Computed values

Crystal  Space group  Case  Functional  Remark  Result
monoclinic Tl3CeY2Te6  C2/m, #12  -  r2SCAN+rVV10  -  formation enthalpy -1.24 eV/atom
tetragonal Ba4PtAs  I4/mcm, #140  -  r²SCAN  -  volume dependence of the magnetic moment, ∂ln m/∂ln V 0.54; bulk modulus of elasticity 24.9 GPa
hexagonal lutetium monoselenide  P-6m2, #187  start: PBEsol  G₀W₀@PBEsol  -  excited-electron lifetime at 2 eV from one-shot GW on top of PBEsol 5.6 fs; inelastic mean free path λ for electrons at 2 eV from one-shot GW with a PBEsol starting point 2.7 nm; inelastic mean free path λ for electrons at 5 eV from one-shot GW with a PBEsol starting point 0.7 nm
orthorhombic TbNiSi2  Cmcm, #63  -  r²SCAN  -  DOS(E_F) 0.35 per eV per atom
monoclinic barium peroxide  C2/c, #15  -  HSE06  -  computed band-gap energy 4.99 eV
monoclinic TlIn2CrCl6  P2_1/c, #14  -  r2SCAN+U+rVV10  -  electric field gradient (EFG) V_zz at chromium nuclei -0.97 ×10²¹ V/m²; EFG asymmetry parameter η at the Cr site 0.94; magnitude of C_Q(Cr) 3.52 MHz; highest nuclear quadrupole resonance frequency of chromium 2.01 MHz
orthorhombic Ge2Te2Se  Cmc2_1, #36  -  HSE06  -  computed band gap in the presence of spin-orbit coupling 0.00 eV
Y2Cu(SO4)2(TeO3)2  P-1  -  HSE06  -  computed band-gap energy 4.35 eV
non-crystalline Ga0.28Se0.72  -  -  r2SCAN+rVV10  a learned potential made the glass; its conductivities tend to be high  Cahill-Pohl minimum thermal conductivity at room temperature 0.33 W/mK; high-temperature minimum thermal conductivity (Cahill model) 0.33 W/mK; longitudinal acoustic velocity 2.60 km/s; transverse sound velocity v_t 1.43 km/s
Ga3AlN4  Cm  (10-1) surface, ending in GaAlN2 over Ga2N2, from the bulk band edges  r²SCAN  -  CBM depth below vacuum 3.11 eV
monoclinic AgCu(SO4)2  C2/m, #12  -  r²SCAN  -  shortest S–O bond length 1.46 Å; shortest Cu–O bond length 1.93 Å; shortest Ag–O bond length 2.23 Å
tetragonal Y2Ni3RuSi4  P-4m2, #115  -  r²SCAN  metallic, and in good metals electrons carry most of the heat  ratio of bulk modulus to shear modulus 1.76; longitudinal acoustic velocity 6.65 km/s; transverse speed of sound 3.78 km/s; average sound velocity 4.20 km/s; Debye temperature θ_D 507 K; theoretical minimum κ_L 1.3 W/mK
tetragonal Zr3C2  P4/mbm, #127  -  r²SCAN  -  electronic density of states near the Fermi level (within about 0.2 eV) 0.559 states/eV per atom
low quartz (silica)  -  N_O-N_O  HSE06  the host may rearrange around N_O–N_O(0); N_O–N_O(0) may not be converged  (+/0) level relative to the valence band maximum 2.42 eV; (+/0) level's depth below the conduction band minimum 5.37 eV; (0/-) level relative to the valence band maximum 4.60 eV; (0/-) level's depth below the conduction band minimum 3.18 eV
interface between Ni(111) and CdF2(110)  -  -  r2SCAN+rVV10 with HSE06 band edges  -  n-type SBH 0.57 eV
V2AlC(0001) covered by LaGa2(0001)  -  -  r2SCAN+rVV10  -  separation work 3.90 J/m^2; minimum interfacial distance 2.47 Å; contact potential -0.61 eV
CaZr4Pd5  P4/mmm  -  r²SCAN  -  4d-projected electron count per Zr site in the occupied bands 2.9; occupied Zr 4d band center relative to the Fermi level -2.48 eV; 4d-projected electron count per Pd site in the occupied bands 9.2; occupied Pd 4d band center relative to the Fermi level -3.74 eV
(100) monoclinic AcHO2 surface  P2_1, #4  4.2 Å film  HSE06  -  surface IP 5.40 eV
Y6SbO12  R-3  -  r²SCAN  -  DOS(E_F) 0.43 per eV per atom
tetragonal ordered CdTe0.5Se0.5  I-42d, #122  V_Cd defect  r2SCAN+rVV10 with HSE06 band edges  -  (2+/0) level relative to the valence band maximum 0.18 eV; (2+/0) level's depth below the conduction band minimum 1.29 eV; (0/-) level relative to the valence band maximum 0.62 eV; (0/-) level's depth below the conduction band minimum 0.85 eV; (-/2-) level relative to the valence band maximum 0.65 eV; (-/2-) level's depth below the conduction band minimum 0.82 eV
triclinic C26H36N2O6P2  P-1, #2  -  r2SCAN+rVV10  -  energy separation ΔE to the next valence band 0.31 eV
orthorhombic silver bismuth selenide  Fdd2, #43  -  r2SCAN+rVV10  -  mean Bader atomic volume of silver 20.5 Å^3; mean Bader atomic volume of bismuth 23.5 Å^3; mean Bader atomic volume of selenium 27.7 Å^3
tetragonal Ti4Nb3  I4/mmm, #139  -  r²SCAN  -  volume dependence of the magnetic moment, ∂ln m/∂ln V 1.98
tetragonal LaNi2GeAs  P4/nmm, #129  -  r²SCAN  -  ⟨ε_2^inter⟩ (800–2500 nm) 24